DFT results

Crystal & Functional & Binding energy [meV/Å²] & Spacing [Å] & Interface dipole [eV] \\
\hline
PtTe2 on MoSe2 & r²SCAN+rVV10 & 15.80 & 3.615 & -0.067 \\